DFT results

Within r²SCAN, Hf2Zr2C3Bi2 (No. 164) is found to have a ΔHf of -0.86 eV/atom.